Formula & Space group & Case & expt. & Functional & Remark & Real part of the refractive index & Δn \\
\hline
SrPa2B2O8 & R-3m & - & - & PBEsol+U, on the structure from r2SCAN+rVV10, of the electrons alone, at long wavelengths & - & 2.336 & 0.080 \\
CoBr₂ & P-3m1, trigonal & on the r2SCAN+U+rVV10 structure & - & HSE & on the structure from r²SCAN+U+rVV10, of the electrons alone, at long wavelengths & 2.01 & 0.208 \\
TbMnO3 & Pnma & - & - & BLYP & of the electrons alone, at long wavelengths & 2.70 & 0.185 \\
pyrite FeS₂ & Pa-3, cubic & on the r2SCAN structure & refractive index = 2.6 (at 550 nm) & HSE & on the structure from r²SCAN, of the electrons alone, at long wavelengths & 3.16 & 0.000 \\
Ti₃Nd₂BaO₁₀ & P2₁/m, monoclinic & - & - & HSE & it relaxed far from the starting structure; of the electrons alone, at long wavelengths & 2.12 & 0.0586 \\
BeAlSiO4(OH) & P21/c & - & refractive index = 1.655 (euclase, single crystal, at 589 nm, single value), size of the birefringence = 0.02 (euclase, at 589 nm, natural mineral) & GGA-PBE & of the electrons alone, at long wavelengths & 1.70 & 0.0192 \\
C₄H₆O₃N₂ & P2₁2₁2₁, orthorhombic & - & - & r2SCAN, of the electrons alone, at long wavelengths & - & 1.591 & 0.202 \\
trirutile Ta₂ZnO₆ & - & - & - & GGA-PBE & of the electrons alone, at long wavelengths & 2.36 & 0.0788 \\